{"compound": "Rh3IrGe4", "space_group": "Pm", "method": "DFT (r2SCAN)", "remark": "metallic, and in good metals electrons carry most of the heat", "bulk over shear modulus": 2.66, "longitudinal sound speed [km/s]": 4.89, "transverse sound speed [km/s]": 2.44, "mean sound speed [km/s]": 2.74, "Debye temperature [K]": 329, "minimum lattice thermal conductivity [W/(m K)]": 0.89}
{"compound": "Rb4RhGeCl12", "space_group": "P4/mmm", "method": "r2SCAN+rVV10", "bulk over shear modulus": 1.90, "longitudinal sound speed [km/s]": 3.10, "transverse sound speed [km/s]": 1.72, "mean sound speed [km/s]": 1.92, "Debye temperature [K]": 193, "minimum lattice thermal conductivity [W/(m K)]": 0.41}